Computed values

| Formula | Symmetry | Case | Theory | Transition level above valence band (+1/0) [eV] | Transition level below conduction band (+1/0) [eV] | Transition level above valence band (0/-1) [eV] | Transition level below conduction band (0/-1) [eV] |
|---|---|---|---|---|---|---|---|
| Sr2NF | Fd-3m | F vacancy | r²SCAN with HSE06 band edges | 0.99 | 1.46 | 2.09 | 0.36 |